Calculated properties

Within r2SCAN+rVV10, AgCuCoSn (Pmmm) is found to have a cell volume (4 atoms) of 58.23 Å³ and a volume per atom of 14.56 Å³.
Within OFR2, tetragonal Pt2Pd3 (I4/mmm) is found to have a unit cell volume of 147.8 Å³ and a number of formula units Z of 2.
tetragonal AgHg2InTe4 (P-42m) was studied in HSEsol, where its unit-cell volume (Z = 1) equals 266.8 Å³.
Within LAK, ErAu (Pm-3m) is found to have a cell volume (Z = 1) of 46.44 Å³.
orthorhombic IrMoO5 (Amm2) was studied in PBE, where its cell volume (14 atoms) equals 185.1 Å³ and its volume per atom equals 13.22 Å³.
Within r2SCAN, hexagonal caesium fluoride (CsF) (P63/mmc) is found to have a volume of the conventional unit cell of 131.3 Å³ and a number of atoms in the cell of 4.
Within r2SCAN, CrPb (P213) (remark: not the ground state) is found to have a volume of the conventional unit cell (Z = 4) of 182.1 Å³.
Within optB86b-vdW, orthorhombic Ca2Cu (Pnma) is found to have a unit cell volume of 351.8 Å³ and a number of formula units Z of 4.